We ran HSE06+D3 on cubic Xe [Im-3m, #229] (remark: doubtful: the cell may not be fully relaxed) and found that its volume of the unit cell is 145.6 Å³ and its number of atoms in the cell is 2.